Crystal	Symmetry	Method	Bulk modulus [GPa]
Pb5S2Te3	C2/m	LDA	55
YCu4Ag	F-43m, No. 216	r²SCAN	118
TiFeRu2	Fm-3m, No. 225	r²SCAN	225
TaFeCoGa	F-43m, No. 216	r²SCAN	195
Cu3NiO(PO4)2	P2_1/c, No. 14	r²SCAN+U	125
IrPt4Zn5	P4/mmm	r²SCAN	202
Cu6AuO8	Immm, No. 71	r²SCAN	130
ScCu4Ga	F-43m, No. 216	HSE06	116